compound & space group & case & theory & total magnetic moment difference (cell with one vacancy minus perfect cell) [μ_B] \\
\hline
rubidium scandium double tungstate (RbScW$_{2}$O$_{8}$) & P$\bar{3}$m1, no. 164 & neutral vacant W site & r2SCAN & 0.00 \\
TiScLiO$_{4}$ & P4$_{1}$22, no. 91 & neutral vacant O site & r2SCAN & 0.00 \\
Zr$_{3}$Li$_{4}$S$_{8}$ & R$\bar{3}$m, no. 166 & neutral vacant S site & r2SCAN & 1.07 \\
gurimite (barium orthovanadate) & - & neutral vacant O site & r2SCAN & 0.00 \\
Ta$_{3}$ScN$_{6}$ & P2$_{1}$/m, no. 11 & neutral vacant N site & r2SCAN & 0.00 \\
Nb$_{3}$N$_{5}$ & Cmcm, no. 63 & neutral vacant N site & r2SCAN & 0.00 \\
Ru$_{4}$HgNa$_{3}$O$_{12}$ & R3, no. 146 & neutral vacant O site & r2SCAN & -0.55 \\